First-principles data

Formula, Space group, Case, Theory, Result
MgAu6Zn8, R-3, -, r2SCAN, interband ε2 (0.5 eV) 56; interband ε2 (0.75 eV) 30; interband ε2 (1 eV) 21; interband ε2 (1.25 eV) 15; interband ε2 (1.5 eV) 13; interband ε2 (2 eV) 15
HfFe2Al5, I4/mmm, -, r2SCAN, absorption of a small sphere in water (400 to 700 nm) 13 μm²/μm³; absorption of a small sphere in water (700 to 1350 nm) 4.5 μm²/μm³
Ag2Al2TeSe3, C2, vacant tellurium site (VTe), DD-RSH-CAM, transition level above valence band (+2/0) 1.16 eV; transition level below conduction band (+2/0) 1.55 eV; transition level above valence band (0/-1) 1.80 eV; transition level below conduction band (0/-1) 0.91 eV; transition level above valence band (-1/-2) 2.38 eV; transition level below conduction band (-1/-2) 0.33 eV
Li4Mn3V(PO4)4, Pm, -, r2SCAN+U, bulk over shear modulus 1.90; longitudinal sound speed 6.77 km/s; transverse sound speed 3.77 km/s; mean sound speed 4.19 km/s; Debye temperature 567 K; minimum lattice thermal conductivity 1.6 W/(m K)